Simulation summary

Crystal	Symmetry	Method	Remark	Result
PtRhTi₂Si₂	No. 187	SevenNet-l3i5 (machine-learned potential)	doubtful: it relaxed to a cell whose proportions differ from the given one's by over 8%	unit cell volume (Z = 1) 88.44 Å³
B1 CrN	-	PW91	not the ground state	unit cell volume (8 atoms) 72.51 Å³
tetragonal perovskite ZrSrO₃	-	DFT (PBE)	-	unit cell volume 283.4 Å³; number of formula units Z 4; volume per atom 14.17 Å³
Pt₃LaCa₂	No. 65	r2SCAN meta-GGA	-	unit cell volume (Z = 4) 530.6 Å³; volume per atom 22.11 Å³
Pb₂Ca₂AsP	No. 99	HSE06 hybrid DFT	-	unit cell volume (6 atoms) 169.2 Å³; volume per atom 28.21 Å³
NaSrSb	P63/mmc	SCAN+rVV10	-	unit cell volume (Z = 2) 187.9 Å³; volume per atom 31.32 Å³
InGa₅N₆	No. 8	GFN1-xTB (tight binding)	-	unit cell volume (24 atoms) 326.0 Å³; volume per atom 13.58 Å³
Zr4C3S	P63/mmc	DFT (PBE)	-	unit cell volume 229.0 Å³; number of formula units Z 2